We ran PBEsol on CoNi3Ge2Si2 [Pm] and found that its conventional cell volume (Z = 1) is 98.76 Å³.
We ran r2SCAN on La3IrSn [Pnma] and found that its conventional cell volume is 664.6 Å³, its number of formula units Z is 4 and its volume per atom is 33.23 Å³.
When CdMg4S2Se3 [R3m] is calculated with r2SCAN+rVV10, the cell volume V (hexagonal axes) is 752.3 Å³ and the number of formula units Z is 3.
When GeInSbSe [P3m1] is calculated with LDA (remark: doubtful: it relaxed to a cell whose proportions differ from the given one's by over 8%), the cell volume V (Z = 1) is 110.4 Å³ and the volume per atom is 27.60 Å³.
We ran PBEsol on TiCuZnIn [Pmmm] and found that its volume of the unit cell is 62.34 Å³ and its number of atoms in the cell is 4.
We ran PET-MAD-S 1.6 (machine-learned potential) on ordered In0.4Sc0.6N [C2/m] and found that its unit-cell volume (20 atoms) is 236.3 Å³.
When silver gallium sulfide [Ama2] is calculated with PET-OMat-S (machine-learned potential), the unit cell volume is 717.8 Å³ and the number of formula units Z is 8.
When RaPb2Br6 [P-31m] is calculated with r2SCAN+rVV10, the volume of the unit cell (Z = 1) is 360.3 Å³.
We ran r2SCAN on Cu12FeAl3S16 [I-43m] and found that its unit cell volume (Z = 2) is 1139 Å³ and its volume per atom is 17.79 Å³.
When Ac2ZnHg [Fm-3m] is calculated with LDA, the unit-cell volume is 463.1 Å³, the number of formula units Z is 4 and the volume per atom is 28.94 Å³.
When HgMg3Se3Te [P3m1] is calculated with r2SCAN, the unit-cell volume is 228.8 Å³, the number of atoms in the cell is 8 and the volume per atom is 28.60 Å³.
When BaAl2Sn3 [P6/mmm] is calculated with r2SCAN+SOC, the volume of the conventional unit cell (6 atoms) is 169.0 Å³.